We ran CAM-B3LYP on PbYAgS2Se (Cmcm) (on the lattice of BaYAgS2Se) and found that its computed smallest direct gap is 4.880 eV. We ran revPBE0 on Sc2InN3 (#139) (under 20 GPa) and found that its computed smallest direct gap is 2.300 eV.